We ran optPBE-vdW on α-PbO$_{2}$ (space group Pbcn, no. 60) and found that its unit cell volume is 173.5 Å³, its number of formula units Z is 4 and its volume per atom is 14.46 Å³.

We ran LDA on orthorhombic Rb$_{2}$PdSe$_{2}$ (space group Immm, no. 71) and found that its unit cell volume (10 atoms) is 274.6 Å³.

We ran HSE06 on orthorhombic Pb$_{5}$Se$_{2}$S$_{2}$Te (space group Immm, no. 71) and found that its unit cell volume is 585.1 Å³ and its number of atoms in the cell is 20.

When orthorhombic Cs$_{2}$UO$_{4}$ (space group Cmmm, no. 65) is calculated with r2SCAN+rVV10, the unit cell volume (14 atoms) is 295.8 Å³.

When elpasolite Cs$_{2}$LiYCl$_{6}$ (space group Fm$\bar{3}$m, no. 225) is calculated with r2SCAN+rVV10, the unit cell volume is 1120 Å³ and the number of formula units Z is 4.

We ran SevenNet-0 (machine-learned potential) on monoclinic In$_{16}$Se$_{11}$S (space group Pm, no. 6) (remark: doubtful: it relaxed to a cell whose proportions differ from the given one's by over 8%) and found that its unit cell volume is 819.7 Å³ and its number of formula units Z is 1.

We ran PBEsol on orthorhombic Y$_{3}$C$_{2}$ (space group Fddd, no. 70) and found that its unit cell volume (Z = 16) is 1579 Å³.

We ran WC on cubic Ag$_{3}$Sn (space group Pm$\bar{3}$m, no. 221) and found that its unit cell volume is 73.94 Å³ and its number of atoms in the cell is 4.

When cubic Sc$_{6}$Be$_{16}$Ge$_{7}$ (space group Fm$\bar{3}$m, no. 225) is calculated with r2SCAN, the unit cell volume is 1476 Å³ and the number of formula units Z is 4.

When Hf4InGaC2 (space group P-6m2) is calculated with r2SCAN+D3(BJ), the unit cell volume is 133.6 Å³ and the number of formula units Z is 1.

We ran PBEsol on Si3C2Ge (space group P3m1) and found that its unit cell volume is 156.0 Å³ and its number of formula units Z is 2.

We ran r2SCAN+rVV10 on NdPd4H4 (space group I4/m) and found that its unit cell volume is 199.4 Å³ and its number of formula units Z is 2.

We ran PBEsol on SbAsP6 (space group R3) and found that its unit cell volume (hexagonal axes, Z = 3) is 494.8 Å³.

We ran HSE06 on HfV3 (space group Fm-3m) and found that its unit cell volume (16 atoms) is 242.2 Å³ and its volume per atom is 15.14 Å³.

We ran r2SCAN+rVV10 on ScGaBr4 (space group C2/m) and found that its unit cell volume (12 atoms) is 365.4 Å³ and its volume per atom is 30.45 Å³.

When monoclinic Ni$_{4}$SiGe$_{3}$ (space group Pm, no. 6) is calculated with r2SCAN, the unit cell volume is 103.5 Å³ and the number of formula units Z is 1.

We ran OFR2 on theta-Al2Cu (space group I4/mcm) and found that its unit cell volume (12 atoms) is 171.9 Å³ and its volume per atom is 14.32 Å³.

When monoclinic ScZr$_{2}$Mn$_{9}$ (space group C2, no. 5) is calculated with r2SCAN, the unit cell volume (24 atoms) is 396.0 Å³ and the volume per atom is 16.50 Å³.

When monoclinic HgSb$_{2}$Te$_{2}$Cl$_{2}$ (space group C2/m, no. 12) is calculated with PET-OMat-S (machine-learned potential), the unit cell volume (Z = 2) is 469.7 Å³.

We ran r2SCAN on trigonal TiSi$_{3}$O$_{8}$ (space group P3m1, no. 156) and found that its unit cell volume (12 atoms) is 223.2 Å³.

We ran SevenNet-l3i5 (machine-learned potential) on VNbO4 (space group I41md) and found that its unit cell volume is 280.2 Å³, its number of formula units Z is 4 and its volume per atom is 11.68 Å³.

When trigonal Sc$_{2}$TiN$_{3}$ (space group P$\bar{3}$m1, no. 164) is calculated with PBEsol, the unit cell volume (6 atoms) is 62.46 Å³.

When monoclinic KAlBi (space group P2$_{1}$/m, no. 11) is calculated with r2SCAN, the unit cell volume (72 atoms) is 2460 Å³.

We ran r2SCAN on orthorhombic Ge$_{3}$SSe$_{2}$ (space group Immm, no. 71) and found that its unit cell volume is 256.0 Å³ and its number of formula units Z is 2.